1. TaBaTeO6 in P-31c: r2SCAN meta-GGA interband contribution to ε_2 at 0.5 eV 0.00, interband contribution to ε_2 at 0.75 eV 0.00, interband contribution to ε_2 at 1 eV 0.00, interband contribution to ε_2 at 1.25 eV 0.00, interband contribution to ε_2 at 1.5 eV 0.00, interband contribution to ε_2 at 2 eV 0.00
2. Ba3Mn2HfO9 in P63/mmc: r2SCAN+U average phonon frequency of the Ba atoms 109 1/cm, average phonon frequency of the Mn atoms 340 1/cm, average phonon frequency of the Hf atoms 165 1/cm, average phonon frequency of the O atoms 410 1/cm
3. magnesium molybdenum nitride (MgMoN2) in P63/mmc, T = 300 K: r2SCAN meta-GGA lattice thermal conductivity along the a axis 67 W m⁻¹ K⁻¹, lattice thermal conductivity along the b axis 67 W m⁻¹ K⁻¹, phonon thermal conductivity parallel to c 30 W m⁻¹ K⁻¹
4. InCdSbS in R3m: r2SCAN + SOC (remark: The undoped crystal's own electrons and holes change the coefficient by 10 μV/K or more up to 10¹⁹ per cm³ at 300 K, up to 10¹⁹ at 600 K and up to 10²⁰ at 900 K, and the second set's often at heavier doping and lower temperature too. Those values hang on the gap, and on giving electrons and holes the same relaxation time. r2SCAN usually makes a gap too narrow. HSE06 gives these bands a gap of 0.04 eV) a-axis electrical conductivity per relaxation time σ/τ of the undoped material at room temperature 1.3 ×10¹⁸ per Ω m s, a-axis electrical conductivity per relaxation time σ/τ of the undoped material at 600 K 3.1 ×10¹⁸ per Ω m s, a-axis electrical conductivity per relaxation time σ/τ of the undoped material at 900 K 5.2 ×10¹⁸ per Ω m s, σ_cc/τ at zero doping and T = 300 K 0.70 ×10¹⁸ per Ω m s, σ_cc/τ at zero doping and T = 600 K 1.9 ×10¹⁸ per Ω m s, σ_cc/τ at zero doping and T = 900 K 3.4 ×10¹⁸ per Ω m s